Computed values

Task: estimate the PET-OMAD-S (machine-learned potential) result for rhombohedral lithium nitrate (LiNO3) [R-3c].
Answer: volume of the conventional unit cell (hexagonal axes) 283.9 Å³ and number of formula units Z 6

Task: estimate the DFT (LDA) result for monoclinic Ba2MgZnAl [Cm].
Answer: unit cell volume (Z = 2) 286.9 Å³ and volume per atom 28.69 Å³

Q: What does PBE+D3(BJ) give for trigonal indium oxide (In2O3) [P-3m1]?
A: The unit-cell volume is 62.91 Å³ and the number of formula units Z is 1.

Task: estimate the DFT-HSE06 result for perovskite lanthanum titanium oxynitride [Imma].
Answer: cell volume (Z = 4) 241.4 Å³

Q: What does HISS give for rhombohedral Y6WO12 [R-3]?
A: The unit-cell volume (hexagonal axes, 57 atoms) is 760.4 Å³.

Q: What does DFT-PBEsol give for monoclinic LiBiV2O7 [C2]?
A: The volume of the unit cell is 302.6 Å³, the number of atoms in the cell is 22 and the volume per atom is 13.75 Å³.

Q: What does PET-OMAD-S (machine-learned potential) give for rhombohedral Ti2ZrMoC4 [R3m]?
A: The volume of the conventional unit cell (hexagonal axes, 24 atoms) is 254.3 Å³.

Task: estimate the DFT-r2SCAN result for orthorhombic La4Au2Zn5Ag [Fmm2].
Answer: unit cell volume (Z = 4) 1120 Å³